First-principles data

r2SCAN predicts that TiCoPtAl (space group #51) has a unit cell volume (Z = 2) of 110.0 Å³ and a volume per atom of 13.75 Å³.